Simulation summary

When K4V2S7 (C2/m, monoclinic) is calculated with r2SCAN+rVV10 shifted to the HSE06 gap, the 589 nm refractive index along an indicatrix axis inclined at 26° to a is 2.72, the n (E ∥ b, λ = 589 nm) is 3.03 and the index of refraction at 589 nm for light polarized 41° from the c-axis is 4.14.
When CaMgSbH (P-6m2, hexagonal) is calculated with PBEsol, the transverse acoustic velocity vT in polycrystalline form is 2.266 km s⁻¹ and the elastic-constant Debye temperature TD is 277.8 K.
When a Li-for-Cd substitution in Cd2B2O5 (P-1, triclinic) (site 2i at 0.23 0.35 0.09) is calculated with r2SCAN with HSE06 band edges (remark: further charges may be stable), the zero-phonon line energy E_ZPL for capture of an electron by the defect with charge 0 is 2.94 eV, the relaxation energy E_rel (electron capture, initial charge 0) is 1.25 eV, the avg. phonon energy (e⁻ capture at q = 0) is 89 meV, the classical electron capture barrier for charge state 0 is 0.58 eV, the PL peak position for radiative electron capture by the 0 charge state is 1.70 eV and the emission bandwidth at 300 K for electron capture by a center of charge 0 is 0.81 eV.
We ran r2SCAN on Y2Pt4InSi3 (P-4m2, tetragonal) and found that its D(EF) is 0.49 per eV per atom.
When YRh2Ga5 (Immm) is calculated with r2SCAN, the unscreened Drude plasma frequency ħω_p is 4.73 eV, the minimum principal-axis bare plasma energy ħω_p,min is 4.09 eV, the energy of the lowest-lying plasmon is 14.69 eV, the −ε′/ε″ (633 nm) is 0.14, the opaque-surface solar absorptance α_sol is 40 % and the fraction of daylight transmitted by a 10-nm-thick film is 24 %.
When SrAu2Si2 (I4/mmm) is calculated with r2SCAN, the Sr-site Vzz is 3.42 ×10²¹ V/m², the strontium electric field gradient (EFG) asymmetry parameter is 0.00, the magnitude of the Sr quadrupole coupling constant is 25.2 MHz, the maximum strontium nuclear quadrupole resonance (NQR) frequency is 4.20 MHz, the Si-site Vzz is -3.43 ×10²¹ V/m² and the silicon electric field gradient (EFG) asymmetry parameter is 0.00.
We ran r2SCAN on ScBe5 (P6/mmm, hexagonal) and found that its interband imaginary permittivity ε″ at 0.5 eV is 47, its interband imaginary permittivity ε″ at 0.75 eV is 19, its interband imaginary permittivity ε″ at 1 eV is 11, its interband imaginary permittivity ε″ at 1.25 eV is 11, its interband imaginary permittivity ε″ at 1.5 eV is 12 and its interband imaginary permittivity ε″ at 2 eV is 15.
We ran r2SCAN+rVV10 with HSE06 band edges on P42/n Hf3Ge(100) on I41/a CaMoO4(001) (remark: this method failed a lab check: a barrier's change between two metals on one substrate) and found that its n-type SBH is 0.32 eV and its p-type SBH is 4.50 eV.
When a NiSb2(010)/LaCu2(0001) stack is calculated with r2SCAN+rVV10, the work of separation W_sep is 2.08 J m⁻², the shortest distance across the interface is 2.93 Å and the contact potential difference is 2.00 eV.
When holes in YTa3N6 (P21/m) is calculated with HSE06 + spin-orbit coupling, the Seebeck coefficient (1e+18 cm⁻³ doping, 600 K) is 595 uV/K, the Seebeck coefficient (1e+19 cm⁻³ doping, 600 K) is 399 uV/K, the Seebeck coefficient (1e+20 cm⁻³ doping, 600 K) is 221 uV/K and the Seebeck coefficient (1e+21 cm⁻³ doping, 600 K) is 90 uV/K.
When Zn3Al2SeS5 (R3) is calculated with r2SCAN, the max. thickness-shear k² is 0.9 %, the largest effective transverse piezoelectric coefficient of a clamped film is 0.20 C/m² and the largest piezoelectric energy harvesting (PEH) figure of merit is 0.56 GPa.
We ran PBEsol on CdAlPSe (R3m, rhombohedral) and found that its stiffness matrix element C13 is 44.14 GPa, its stiffness matrix element C33 is 133.5 GPa, its stiffness matrix element C44 is 24.31 GPa, its polycrystalline Poisson's ratio ν (Hill average) is 0.317, its polycrystalline longitudinal elastic wave velocity vl is 4.921 km s⁻¹ and its transverse acoustic velocity vT in polycrystalline form is 2.548 km s⁻¹.
When the HoNi2B2C (001) surface (I4/mmm, tetragonal) (top layer HoC, then B) is calculated with r2SCAN, the work function Φ is 3.04 eV.
We ran HSE06 + spin-orbit coupling on Y3WB7 (Cmcm) and found that its intrinsic Seebeck coefficient at 300 K is -28 uV/K, its intrinsic Seebeck coefficient at 600 K is -15 uV/K and its intrinsic Seebeck coefficient at 900 K is -11 uV/K.
We ran GW (G0W0@r2SCAN) on Ba2SrCaTe4 (P2/m) and found that its calculated minimum vertical gap between the valence and conduction bands is 2.99 eV, its Z factor at the valence band edge is 0.79, its QP weight at the CBM is 0.81, its calculated band gap with SOC is 2.72 eV and its calculated direct band gap with SOC is 2.74 eV.
We ran r2SCAN on Hf2MoGa (P4/mmm, tetragonal) (remark: metallic, and in good metals electrons carry most of the heat) and found that its Pugh's ductility index (B/G) is 2.23, its longitudinal sound velocity is 4.37 km s⁻¹, its transverse elastic wave velocity vt is 2.32 km s⁻¹, its mean acoustic wave velocity is 2.59 km s⁻¹, its Debye temperature θD is 292 K and its minimum lattice thermal conductivity is 0.72 W m-1 K-1.
We ran r2SCAN on Sc2ZrRh5Si2 (P4/mbm, tetragonal) and found that its atomic volume is 15.7 Å³ per atom.
When U3ZrC4 (P2/c, monoclinic) is calculated with r2SCAN, the dNN(Zr–C) is 2.42 Å and the dNN(U–C) is 2.45 Å.
When RbBiZnSe3 (P2_1/m, monoclinic) is calculated with r2SCAN+rVV10, the energy above the hull (EAH) is 26 meV/atom, the E_coh is 3.06 eV atom⁻¹, the mass density is 5.39 g cm⁻³ and the SOC-corrected formation energy is -0.815 eV atom⁻¹.
When ZrV3In2C2 (P3m1, trigonal) is calculated with PET-MAD-S 1.6 (machine-learned potential), the stiffness matrix element C44 is 91.28 GPa, the polycrystalline Poisson's ratio ν (Hill average) is 0.227, the polycrystalline longitudinal elastic wave velocity vl is 5.868 km s⁻¹, the transverse acoustic velocity vT in polycrystalline form is 3.489 km s⁻¹ and the elastic-constant Debye temperature TD is 471.7 K.
We ran r2SCAN on CaRh3Ge2 (P6/mmm) (-1% uniaxial strain along [0001]) (remark: doubtful: the k-mesh, or the interpolation on it, may be too coarse) and found that its electronic density of states near the Fermi level (within about 0.2 eV) is 0.294 states/eV per atom.
We ran r2SCAN+rVV10 on Ge2SbTe4 (C2/m, monoclinic) and found that its Ge 4s partial density of states at the Fermi level per eV per Ge atom is 0.20, its Ge 4p partial density of states at the Fermi level per eV per Ge atom is 0.070, its Sb 5s partial density of states at the Fermi level per eV per Sb atom is 0.11, its Sb 5p partial density of states at the Fermi level per eV per Sb atom is 0.12, its Te 5s partial density of states at the Fermi level per eV per Te atom is 0.008 and its Te 5p partial density of states at the Fermi level per eV per Te atom is 0.41.
When a N-for-O substitution in Bi3B5O12 (Pnma, orthorhombic) (site 4c at 0.28 0.25 0.55) is calculated with HSE06, the E(3+/2+) - E_VBM is 0.09 eV, the E_CBM - E(3+/2+) is 4.61 eV, the E(2+/+) - E_VBM is 1.36 eV, the E_CBM - E(2+/+) is 3.34 eV, the E(+/-) - E_VBM is 1.43 eV and the E_CBM - E(+/-) is 3.27 eV.
When NaInSb2 (P-421m) is calculated with r2SCAN, the ΔHf is -0.30 eV atom⁻¹.